Calculated properties

Q: What does DFT (r2SCAN) give for Na₂BaNb₂O₇ [Imm2]?
A: The distance to the next valence band is 0.33 eV.

Task: estimate the r2SCAN+rVV10 result for Rb3KCl4 [Pm-3m].
Answer: distance to the next valence band 0.00 eV

Task: estimate the DFT (r2SCAN) result for BaBr₂·2H₂O [C2/c].
Answer: distance to the next valence band 0.00 eV

Task: estimate the r2SCAN+rVV10 result for RbK₂VSe₄ [I4̄2m].
Answer: distance to the next valence band 0.03 eV

Q: What does DFT (r2SCAN) give for KBaCuH₄ [P2₁/m]?
A: The distance to the next valence band is 0.23 eV.